{"formula": "Pd₂B", "sg": "Pnnm, No. 58", "case": "P(B), on 1 of 8 sublattice sites", "xc": "r²SCAN", "substitution energy [eV]": -0.10}